{"compound": "ZnInAsSe", "space_group": "R3m", "system": "at 300 K", "method": "r2SCAN+rVV10", "frequency at which the normalised accumulated lattice thermal conductivity reaches 50% [cm^-1]": 39, "frequency at which the normalised accumulated lattice thermal conductivity reaches 90% [cm^-1]": 77}
{"compound": "Ta4N5", "space_group": "I4/m", "system": "at 300 K", "method": "r²SCAN", "frequency at which the normalised accumulated lattice thermal conductivity reaches 50% [cm^-1]": 84, "frequency at which the normalised accumulated lattice thermal conductivity reaches 90% [cm^-1]": 158}
{"compound": "GeSiSe3", "space_group": "C2/m", "system": "at 600 K", "method": "r2SCAN+rVV10", "frequency at which the normalised accumulated lattice thermal conductivity reaches 50% [cm^-1]": 54, "frequency at which the normalised accumulated lattice thermal conductivity reaches 90% [cm^-1]": 137}
{"compound": "Zn2TeSe", "space_group": "Cm", "system": "at 600 K", "method": "r2SCAN+rVV10", "frequency at which the normalised accumulated lattice thermal conductivity reaches 50% [cm^-1]": 38, "frequency at which the normalised accumulated lattice thermal conductivity reaches 90% [cm^-1]": 89}
{"compound": "CaPtIrO6", "space_group": "P-31c", "system": "at 300 K", "method": "r²SCAN", "frequency at which the normalised accumulated lattice thermal conductivity reaches 50% [cm^-1]": 88, "frequency at which the normalised accumulated lattice thermal conductivity reaches 90% [cm^-1]": 150}
{"compound": "Sr5CaTe6", "space_group": "C2/m", "system": "at 600 K", "method": "r2SCAN+rVV10", "frequency at which the normalised accumulated lattice thermal conductivity reaches 50% [cm^-1]": 50, "frequency at which the normalised accumulated lattice thermal conductivity reaches 90% [cm^-1]": 87}
{"compound": "Sr6YCr(BO3)6", "space_group": "R-3", "system": "at 300 K", "method": "r2SCAN+U", "frequency at which the normalised accumulated lattice thermal conductivity reaches 50% [cm^-1]": 55, "frequency at which the normalised accumulated lattice thermal conductivity reaches 90% [cm^-1]": 144}
{"compound": "AlH3", "space_group": "Pnnm", "system": "at 300 K", "method": "r²SCAN", "frequency at which the normalised accumulated lattice thermal conductivity reaches 50% [cm^-1]": 97, "frequency at which the normalised accumulated lattice thermal conductivity reaches 90% [cm^-1]": 216}
{"compound": "WCuBa2O6", "space_group": "I4/mmm", "system": "at 600 K", "method": "r²SCAN", "frequency at which the normalised accumulated lattice thermal conductivity reaches 50% [cm^-1]": 71, "frequency at which the normalised accumulated lattice thermal conductivity reaches 90% [cm^-1]": 337}
{"compound": "LiMoO6P", "space_group": "P21/c", "system": "at 300 K", "method": "r²SCAN", "frequency at which the normalised accumulated lattice thermal conductivity reaches 50% [cm^-1]": 59, "frequency at which the normalised accumulated lattice thermal conductivity reaches 90% [cm^-1]": 233}
{"compound": "BaGe2O5", "space_group": "Cmce", "system": "at 300 K", "method": "r²SCAN", "frequency at which the normalised accumulated lattice thermal conductivity reaches 50% [cm^-1]": 59, "frequency at which the normalised accumulated lattice thermal conductivity reaches 90% [cm^-1]": 246}
{"compound": "ZnMg2CaF8", "space_group": "Cmmm", "system": "at 300 K", "method": "r²SCAN", "frequency at which the normalised accumulated lattice thermal conductivity reaches 50% [cm^-1]": 86, "frequency at which the normalised accumulated lattice thermal conductivity reaches 90% [cm^-1]": 242}
{"compound": "NbAg3Te2Se2", "space_group": "Cmm2", "system": "at 600 K", "method": "r2SCAN+rVV10", "frequency at which the normalised accumulated lattice thermal conductivity reaches 50% [cm^-1]": 18, "frequency at which the normalised accumulated lattice thermal conductivity reaches 90% [cm^-1]": 47}
{"compound": "PbAs2O6", "space_group": "P-31m", "system": "at 600 K", "method": "r²SCAN", "frequency at which the normalised accumulated lattice thermal conductivity reaches 50% [cm^-1]": 137, "frequency at which the normalised accumulated lattice thermal conductivity reaches 90% [cm^-1]": 390}
{"compound": "gamma-VLi3O4", "system": "at 600 K", "method": "r²SCAN", "frequency at which the normalised accumulated lattice thermal conductivity reaches 50% [cm^-1]": 78, "frequency at which the normalised accumulated lattice thermal conductivity reaches 90% [cm^-1]": 199}
{"compound": "NdGa3(BO3)4", "space_group": "R32", "system": "at 600 K", "method": "r²SCAN", "frequency at which the normalised accumulated lattice thermal conductivity reaches 50% [cm^-1]": 95, "frequency at which the normalised accumulated lattice thermal conductivity reaches 90% [cm^-1]": 275}
{"compound": "perovskite MnCaO3", "space_group": "Pnma", "system": "at 600 K", "method": "r2SCAN+U", "frequency at which the normalised accumulated lattice thermal conductivity reaches 50% [cm^-1]": 99, "frequency at which the normalised accumulated lattice thermal conductivity reaches 90% [cm^-1]": 322}
{"compound": "NbFeSb", "space_group": "F-43m", "system": "at 600 K", "method": "r²SCAN", "frequency at which the normalised accumulated lattice thermal conductivity reaches 50% [cm^-1]": 109, "frequency at which the normalised accumulated lattice thermal conductivity reaches 90% [cm^-1]": 204}
{"compound": "Li4As2O7", "space_group": "P-1", "system": "at 600 K", "method": "r²SCAN", "frequency at which the normalised accumulated lattice thermal conductivity reaches 50% [cm^-1]": 53, "frequency at which the normalised accumulated lattice thermal conductivity reaches 90% [cm^-1]": 230}
{"compound": "BaCoP2O8", "space_group": "R-3", "system": "at 600 K", "method": "r2SCAN+U", "frequency at which the normalised accumulated lattice thermal conductivity reaches 50% [cm^-1]": 75, "frequency at which the normalised accumulated lattice thermal conductivity reaches 90% [cm^-1]": 352}
{"compound": "Cs3Re3S4I4", "space_group": "Fm-3m", "system": "at 300 K", "method": "r2SCAN+rVV10", "frequency at which the normalised accumulated lattice thermal conductivity reaches 50% [cm^-1]": 16, "frequency at which the normalised accumulated lattice thermal conductivity reaches 90% [cm^-1]": 47}
{"compound": "Ga2TeSeS", "space_group": "Cc", "system": "at 300 K", "method": "r2SCAN+rVV10", "frequency at which the normalised accumulated lattice thermal conductivity reaches 50% [cm^-1]": 36, "frequency at which the normalised accumulated lattice thermal conductivity reaches 90% [cm^-1]": 72}
{"compound": "K3AsS3", "space_group": "P213", "system": "at 300 K", "method": "r2SCAN+rVV10", "frequency at which the normalised accumulated lattice thermal conductivity reaches 50% [cm^-1]": 28, "frequency at which the normalised accumulated lattice thermal conductivity reaches 90% [cm^-1]": 117}
{"compound": "layered perovskite ZnK2F4", "system": "at 300 K", "method": "r²SCAN", "frequency at which the normalised accumulated lattice thermal conductivity reaches 50% [cm^-1]": 62, "frequency at which the normalised accumulated lattice thermal conductivity reaches 90% [cm^-1]": 240}